Calculated properties

Formula  System  Theory  Remark  Result
a-Al–O (40 at.% Al and 60 at.% O)  vacant Al site (VAl), mean over sites  DFT-HSE06  this method failed its lab check; a learned potential made the glass  Anderson effective correlation energy U for the -2 charge state 0.14 eV
a-La–Al–O (20 at.% La, 20 at.% Al and 60 at.% O)  C at the Al position (CAl), mean over sites  DFT-HSE06  this method failed its lab check; a learned potential made the glass  Anderson effective correlation energy U for the 0 charge state -1.30 eV
amorphous Na2Si2O5  Fe on Si's site, mean over sites  DFT-HSE06  this method failed its lab check; a learned potential made the glass; HSE06 spreads holes too much in silica; only 3 of 6 sites gave a value  Anderson effective correlation energy U for the 0 charge state 1.64 eV
a-Ga–O (40 at.% Ga and 60 at.% O)  Fe at the Ga position (FeGa), mean over sites  DFT-HSE06  this method failed its lab check; a learned potential made the glass; only 1 of 6 sites gave a value  Anderson effective correlation energy U for the -1 charge state 1.07 eV
amorphous HfAl2O5  Fe on Al's site, mean over sites  DFT-HSE06  this method failed its lab check; a learned potential made the glass  Anderson effective correlation energy U for the 0 charge state 2.69 eV; Anderson effective correlation energy U for the -1 charge state 1.93 eV
a-Ta–O (28.6 at.% Ta and 71.4 at.% O)  vanadium at the Ta position, mean over sites  DFT-HSE06  this method failed its lab check; a learned potential made the glass  Anderson effective correlation energy U for the -1 charge state 0.81 eV; Anderson effective correlation energy U for the -2 charge state 1.50 eV
a-Hf–Si–O (16.7 at.% Hf, 16.7 at.% Si and 66.7 at.% O)  S at the Hf position (SHf), mean over sites  DFT-HSE06  this method failed its lab check; a learned potential made the glass  Anderson effective correlation energy U for the +1 charge state -2.54 eV; Anderson effective correlation energy U for the 0 charge state 3.17 eV